Task: estimate the PBEsol result for Cs₃TaO₈ (cesium tantalum oxide) (space group I4̄2m).
Answer: lowest zone-centre optic mode frequency (negative when imaginary) 34.00 1/cm, linear CTE α_avg (300 K) 35.10 ×10⁻⁶ K⁻¹, Grüneisen γ(300 K) 1.714, constant-pressure heat capacity (Cp) at 300 K 255.0 J/(mol K) and entropy (298.15 K) 367.1 J/(mol K)

Task: estimate the PBEsol result for SiO₂ (space group Pna2₁).
Answer: lowest zone-centre optic mode frequency (negative when imaginary) 92.62 1/cm, linear CTE α_avg (300 K) 20.24 ×10⁻⁶ K⁻¹, Grüneisen γ(300 K) 0.601, constant-pressure heat capacity (Cp) at 300 K 45.81 J/(mol K) and entropy (298.15 K) 46.47 J/(mol K)
In the lab, SiO2 (amorphous, fused quartz fiber) shows a linear thermal expansion coefficient of 0.5 10⁻⁶/K. In the lab, SiO2 (cristobalite) shows a heat capacity of 45 J/(mol K) (298 K) and a standard entropy of 42.7 J/(mol K) (298 K). In the lab, SiO2 (α-quartz, P3121) shows a Grüneisen parameter of 0.67 (293 K).

Q: What does PBEsol give for gamma-TiAl (space group P4/mmm)?
A: The lowest zone-centre optic mode frequency (negative when imaginary) is 271.5 1/cm, the linear CTE α_avg (300 K) is 9.225 ×10⁻⁶ K⁻¹, the Grüneisen γ(300 K) is 1.390, the constant-pressure heat capacity (Cp) at 300 K is 46.12 J/(mol K) and the entropy (298.15 K) is 48.24 J/(mol K).
In the lab, TiAl (δ) shows a standard entropy of 52.3 J/(mol K) (298 K). In the lab, TiAl (L1_0, P4/mmm) shows a linear thermal expansion coefficient of 11 10⁻⁶/K.

Task: estimate the PET-OMAD-S (machine-learned potential) result for IrAsTe (space group P2₁3).
Answer: lowest zone-centre optic mode frequency (negative when imaginary) 92.65 1/cm, linear CTE α_avg (300 K) 7.341 ×10⁻⁶ K⁻¹, Grüneisen γ(300 K) 1.586, constant-pressure heat capacity (Cp) at 300 K 71.22 J/(mol K) and entropy (298.15 K) 96.96 J/(mol K)

Task: estimate the PET-OMAD-S (machine-learned potential) result for Rh2Ru (space group Immm).
Answer: lowest zone-centre optic mode frequency (negative when imaginary) 155.0 1/cm, linear CTE α_avg (300 K) 7.909 ×10⁻⁶ K⁻¹, Grüneisen γ(300 K) 2.393, constant-pressure heat capacity (Cp) at 300 K 71.28 J/(mol K) and entropy (298.15 K) 88.62 J/(mol K)

Q: What does r2SCAN give for LaNiSb (lanthanum nickel antimonide) (space group F4̄3m)?
A: The lowest zone-centre optic mode frequency (negative when imaginary) is 104.0 1/cm, the linear CTE α_avg (300 K) is 14.64 ×10⁻⁶ K⁻¹, the Grüneisen γ(300 K) is 2.203, the constant-pressure heat capacity (Cp) at 300 K is 74.94 J/(mol K) and the entropy (298.15 K) is 124.08 J/(mol K).

Q: What does r2SCAN give for the Ni-Al compound NiAl₃ (space group Pmmm)?
A: The lowest zone-centre optic mode frequency (negative when imaginary) is 150.3 1/cm, the linear CTE α_avg (300 K) is 15.33 ×10⁻⁶ K⁻¹, the Grüneisen γ(300 K) is 2.125, the constant-pressure heat capacity (Cp) at 300 K is 92.64 J/(mol K) and the entropy (298.15 K) is 105.60 J/(mol K).
When NiAl3 (orthorhombic, Pnma) is measured, the standard entropy is 110.7 J/(mol K) (298 K).

Q: What does PET-OMAD-S (machine-learned potential) give for the Rh-In compound RhIn₂ (space group Fm3̄m)?
A: The lowest zone-centre optic mode frequency (negative when imaginary) is 143.3 1/cm, the linear CTE α_avg (300 K) is 12.12 ×10⁻⁶ K⁻¹, the Grüneisen γ(300 K) is 1.895, the constant-pressure heat capacity (Cp) at 300 K is 74.01 J/(mol K) and the entropy (298.15 K) is 122.37 J/(mol K).

Q: What does r2SCAN give for Ga₄N₃P (space group Cm)?
A: The lowest zone-centre optic mode frequency (negative when imaginary) is 97.38 1/cm, the linear CTE α_avg (300 K) is 4.631 ×10⁻⁶ K⁻¹, the Grüneisen γ(300 K) is 0.867, the constant-pressure heat capacity (Cp) at 300 K is 154.08 J/(mol K) and the entropy (298.15 K) is 154.32 J/(mol K).

Q: What does PET-OMAD-S (machine-learned potential) give for TiRuAl2 (space group P4/mmm)?
A: The lowest zone-centre optic mode frequency (negative when imaginary) is 164.8 1/cm, the linear CTE α_avg (300 K) is 8.754 ×10⁻⁶ K⁻¹, the Grüneisen γ(300 K) is 1.363, the constant-pressure heat capacity (Cp) at 300 K is 89.96 J/(mol K) and the entropy (298.15 K) is 102.20 J/(mol K).

Q: What does PBEsol give for hcp Ir?
A: The lowest zone-centre optic mode frequency (negative when imaginary) is 128.0 1/cm, the linear CTE α_avg (300 K) is 6.367 ×10⁻⁶ K⁻¹, the linear thermal expansivity normal to the c-axis at 300 K is 6.223 ×10⁻⁶ K⁻¹, the α_c at 300 K is 6.655 ×10⁻⁶ K⁻¹, the Grüneisen γ(300 K) is 2.518 and the constant-pressure heat capacity (Cp) at 300 K is 25.14 J/(mol K).
Measurements on Ir (Fm-3m) find a linear thermal expansion coefficient of 6.8 10⁻⁶/K (approximate design value) and a Grüneisen parameter of 1.97. Measurements on Ir (fcc, Fm-3m) find a linear thermal expansion coefficient of 6.4 10⁻⁶/K, a linear thermal expansion coefficient of 6.5 10⁻⁶/K (293 to 373 K) and a heat capacity of 25.1 J/(mol K) (298.15 K).

Q: What does PET-OMAD-S (machine-learned potential) give for Ga₂AlPSb₂ (space group Imm2)?
A: The lowest zone-centre optic mode frequency (negative when imaginary) is 51.48 1/cm, the linear CTE α_avg (300 K) is 4.401 ×10⁻⁶ K⁻¹, the Grüneisen γ(300 K) is 0.511, the constant-pressure heat capacity (Cp) at 300 K is 138.12 J/(mol K) and the entropy (298.15 K) is 202.68 J/(mol K).